Simulation summary

At the r²SCAN level, XA-type Fe2CoSi shows a total spin moment of 5.25 μB per formula unit. According to r²SCAN, ScTiTaMoC4 (P-6m2, no. 187) has a magnetic moment per formula unit of 0.00 μB. At the r²SCANh level, NaCl-type cesium fluoride shows a magnetic moment of 0.00 μB per formula unit. At the r²SCAN+rVV10 level, Y2TiN (Immm) (remark: the magnetic order is undecided) shows a total magnetic moment of 0.29 μB/formula unit.